Simulation summary

ordered Zn0.5Cd0.5Al0.5Ga1.5O4 (P-1) by DFT-r2SCAN (remark: doubtful) => directionally averaged hole effective mass (harmonic mean) 1.963 m_0